Within r2SCAN meta-GGA, EuCu2Ge2 (space group I4/mmm) is found to have an energy above hull (E_hull) of 0.0 meV per atom, a cohesive energy (E_coh) of 4.03 eV/atom, an electronic DOS g(E_F) of 0.50 per eV per atom, a γ_bare of 5.90 mJ/(mol K²) and a density ρ of 7.98 g/cc.

Within r²SCAN+rVV10, amorphous Al48Li35Si17 oxide (remark: a learned potential made the glass) is found to have a vibrational entropy at 300 K of 1.74 k_B per atom and an E_ZPE of 89.7 meV per atom.

Within r²SCAN+rVV10, a-Ta₀.₆₁Al₀.₁₉Nb₀.₁₂Si₀.₀₈O₂.₂₇ (remark: a learned potential made the glass) is found to have a vibrational entropy at 300 K of 2.27 k_B per atom and an E_ZPE of 77.2 meV per atom.

AgGa5Al6 (space group C2/m) was studied in r2SCAN meta-GGA, where its energy above hull (E_hull) equals 90 meV per atom, its cohesive energy (E_coh) equals 3.14 eV/atom, its electronic DOS g(E_F) equals 0.35 per eV per atom, its γ_bare equals 10.0 mJ/(mol K²) and its density ρ equals 5.17 g/cc.

Within r2SCAN meta-GGA, La(SO₄)Cl (space group P2₁/c) is found to have a heat capacity at constant volume (50 K) of 30.8 J/(mol K), a heat capacity at constant volume (100 K) of 68.6 J/(mol K), a heat capacity at constant volume (200 K) of 103.6 J/(mol K), a heat capacity at constant volume (298 K) of 123.9 J/(mol K), a heat capacity at constant volume (600 K) of 154.0 J/(mol K) and a heat capacity at constant volume (1000 K) of 165.9 J/(mol K).

amorphous hafnium aluminum oxynitride (Al/(Hf+Al) = 0.29, N/(N+O) = 0.1) was studied in r²SCAN+rVV10 (remark: a learned potential made the glass), where its vibrational entropy at 300 K equals 2.21 k_B per atom and its E_ZPE equals 73.8 meV per atom.

SrPd₁₂B₆ (space group R3̄m) was studied in r2SCAN meta-GGA, where its energy above hull (E_hull) equals 81 meV per atom, its cohesive energy (E_coh) equals 4.92 eV/atom, its electronic DOS g(E_F) equals 0.34 per eV per atom, its γ_bare equals 15.2 mJ/(mol K²) and its density ρ equals 9.20 g/cc.

Sc₁₀Sn₃Bi₃ (space group P6̄2m) was studied in r2SCAN meta-GGA, where its energy above hull (E_hull) equals 6 meV per atom, its cohesive energy (E_coh) equals 4.28 eV/atom, its electronic DOS g(E_F) equals 0.59 per eV per atom, its γ_bare equals 22.2 mJ/(mol K²), its density ρ equals 6.23 g/cc and its ΔE_f with SOC equals -0.709 eV/atom.

Within r2SCAN meta-GGA, Pd6Cu2Ga (space group Fmmm) is found to have an energy above hull (E_hull) of 0.0 meV per atom, a cohesive energy (E_coh) of 4.21 eV/atom, an electronic DOS g(E_F) of 0.43 per eV per atom, a γ_bare of 9.00 mJ/(mol K²) and a density ρ of 11 g/cc.

Sn3Se2S2 (space group C2/m) was studied in r²SCAN+rVV10, where its heat capacity at constant volume (50 K) equals 65.1 J/(mol K), its heat capacity at constant volume (100 K) equals 118.3 J/(mol K), its heat capacity at constant volume (200 K) equals 155.4 J/(mol K), its heat capacity at constant volume (298 K) equals 165.2 J/(mol K), its heat capacity at constant volume (600 K) equals 172.2 J/(mol K) and its heat capacity at constant volume (1000 K) equals 173.6 J/(mol K).

Within r²SCAN+rVV10, Ta₂IrSe₆ (space group C2/m) is found to have an energy above hull (E_hull) of 76 meV per atom, a cohesive energy (E_coh) of 5.23 eV/atom, an electronic DOS g(E_F) of 0.17 per eV per atom, a γ_bare of 3.60 mJ/(mol K²), a density ρ of 8.49 g/cc and a ΔE_f with SOC of -0.729 eV/atom.

Within r2SCAN meta-GGA, Pd₄Pt₄Sb (space group I4/mmm) is found to have an energy above hull (E_hull) of 6 meV per atom, a cohesive energy (E_coh) of 4.83 eV/atom, an electronic DOS g(E_F) of 0.90 per eV per atom, a γ_bare of 19.08 mJ/(mol K²), a density ρ of 15.78 g/cc and a ΔE_f with SOC of -0.190 eV/atom.

Within r²SCAN+rVV10, MgRh2Bi4 (space group R-3m) is found to have an energy above hull (E_hull) of 54 meV per atom, a cohesive energy (E_coh) of 3.59 eV/atom, an electronic DOS g(E_F) of 0.45 per eV per atom, a γ_bare of 7.35 mJ/(mol K²), a density ρ of 10.51 g/cc and a ΔE_f with SOC of -0.168 eV/atom.

Within r2SCAN meta-GGA, Ti8AlSn2 (space group C2/m) is found to have an energy above hull (E_hull) of 64 meV per atom, a cohesive energy (E_coh) of 4.61 eV/atom, an electronic DOS g(E_F) of 0.70 per eV per atom, a γ_bare of 18.3 mJ/(mol K²), a density ρ of 5.47 g/cc and a ΔE_f with SOC of -0.280 eV/atom.

Ba₂LaRuO₆ (space group R3̄) was studied in r2SCAN meta-GGA, where its heat capacity at constant volume (50 K) equals 58 J/(mol K), its heat capacity at constant volume (100 K) equals 116 J/(mol K), its heat capacity at constant volume (200 K) equals 180 J/(mol K), its heat capacity at constant volume (298 K) equals 210 J/(mol K), its heat capacity at constant volume (600 K) equals 238 J/(mol K) and its heat capacity at constant volume (1000 K) equals 245 J/(mol K).

RbCeS₂ (space group R3̄m) was studied in r²SCAN+rVV10, where its phonon entropy at 50 K equals 19.2 J/(mol K), its phonon entropy at 100 K equals 55.2 J/(mol K), its phonon entropy at 200 K equals 110.8 J/(mol K), its phonon entropy at 298 K equals 147.6 J/(mol K), its phonon entropy at 600 K equals 215.6 J/(mol K) and its phonon entropy at 1000 K equals 266.4 J/(mol K).

Within PBEsol+DMFT, NiGe (space group P213) is found to have an electronic specific-heat coefficient γ of 1.114 mJ/(mol K²).

Hg₂Pt₃SnS₆ (space group P3̄m1) was studied in r2SCAN meta-GGA, where its energy above hull (E_hull) equals 0.0 meV per atom, its cohesive energy (E_coh) equals 3.73 eV/atom, its electronic DOS g(E_F) equals 0.12 per eV per atom, its γ_bare equals 3.5 mJ/(mol K²), its density ρ equals 8.72 g/cc and its ΔE_f with SOC equals -0.473 eV/atom.

Gd₂Mo₂C₃ (space group C2/m) was studied in r2SCAN meta-GGA, where its energy above hull (E_hull) equals 0.0 meV per atom, its cohesive energy (E_coh) equals 6.40 eV/atom, its electronic DOS g(E_F) equals 0.24 per eV per atom, its γ_bare equals 3.92 mJ/(mol K²) and its density ρ equals 8.51 g/cc.

Within r2SCAN meta-GGA, Mg3NiIn3Ge2 (space group P-62m) is found to have an energy above hull (E_hull) of 107 meV per atom, a cohesive energy (E_coh) of 2.88 eV/atom, an electronic DOS g(E_F) of 0.18 per eV per atom, a γ_bare of 3.78 mJ/(mol K²) and a density ρ of 5.81 g/cc.

WRh (space group P4/mmm) was studied in PET-OMAD-S (machine-learned potential), where its S(298.15 K) equals 69.44 J/(mol K).

Within PBEsol+DMFT, LaTiNi2 (space group Amm2) (on the lattice of LaScNi2) is found to have an electronic specific-heat coefficient γ of 12.792 mJ/(mol K²).

IrPd₂ (space group I4/mmm) (at 12 GPa) was studied in PBEsol+DMFT, where its electronic specific-heat coefficient γ equals 10.407 mJ/(mol K²).

a-Ni₀.₅Ti₀.₂₈N₀.₂₂ was studied in r2SCAN meta-GGA (remark: a learned potential made the glass; the alloy has partly unmixed; some cells are partly ordered), where its electronic DOS g(E_F) equals 0.69 per eV per atom and its Sommerfeld constant from the bare density of states equals 1.9 ×10⁻⁴ k_B/K per atom.

TaCo₂Al₅ (space group I4/mmm) (at 6 GPa) was studied in PBEsol+DMFT, where its electronic specific-heat coefficient γ equals 3.120 mJ/(mol K²).

Ca₃Mg₂Pt₃ (space group P6₃/mcm) was studied in r2SCAN meta-GGA, where its energy above hull (E_hull) equals 86 meV per atom, its cohesive energy (E_coh) equals 4.16 eV/atom, its electronic DOS g(E_F) equals 0.31 per eV per atom, its γ_bare equals 5.84 mJ/(mol K²), its density ρ equals 7.20 g/cc and its ΔE_f with SOC equals -0.780 eV/atom.

Within r2SCAN meta-GGA, Pt (space group P63/mmc) is found to have an energy above hull (E_hull) of 35 meV per atom, a cohesive energy (E_coh) of 5.65 eV/atom, an electronic DOS g(E_F) of 1.73 per eV per atom, a γ_bare of 4.08 mJ/(mol K²), a density ρ of 21.12 g/cc and a ΔE_f with SOC of 0.030 eV/atom. As measured, Pt (Fm-3m) has a cohesive energy of 564.6 kJ/mol, or 5.852 eV per atom and a Sommerfeld coefficient of 6.6 mJ/(mol K²). As measured, Pt (cubic, Fm-3m) has a density of 21.4 g/cm³.

Ni₀.₇₆P₀.₂₄ metallic glass was studied in r2SCAN meta-GGA (remark: a learned potential made the glass), where its vibrational entropy at 300 K equals 3.40 k_B per atom and its E_ZPE equals 41.1 meV per atom.

Within PBEsol+DMFT, antiperovskite Ni₃ZnC ((001) in-plane biaxial strain of -0.8%) is found to have an electronic specific-heat coefficient γ of 11.930 mJ/(mol K²).

ordered Hf₀.₅Zr₀.₅SiO₄ (space group I4̄m2) was studied in r2SCAN meta-GGA, where its heat capacity at constant volume (50 K) equals 8.4 J/(mol K), its heat capacity at constant volume (100 K) equals 33.6 J/(mol K), its heat capacity at constant volume (200 K) equals 75.0 J/(mol K), its heat capacity at constant volume (298 K) equals 99.0 J/(mol K), its heat capacity at constant volume (600 K) equals 130.8 J/(mol K) and its heat capacity at constant volume (1000 K) equals 142.2 J/(mol K).

Within r2SCAN meta-GGA, NaSn₅ (space group P4̄2₁m) is found to have an energy above hull (E_hull) of 26 meV per atom, a cohesive energy (E_coh) of 2.97 eV/atom, an electronic DOS g(E_F) of 0.16 per eV per atom, a γ_bare of 2.28 mJ/(mol K²), a density ρ of 5.68 g/cc and a ΔE_f with SOC of -0.072 eV/atom.

La₆Ir₃Au (space group P2₁/m) was studied in r2SCAN meta-GGA, where its energy above hull (E_hull) equals 2 meV per atom, its cohesive energy (E_coh) equals 5.61 eV/atom, its electronic DOS g(E_F) equals 0.61 per eV per atom, its γ_bare equals 14.3 mJ/(mol K²), its density ρ equals 8.91 g/cc and its ΔE_f with SOC equals -0.754 eV/atom.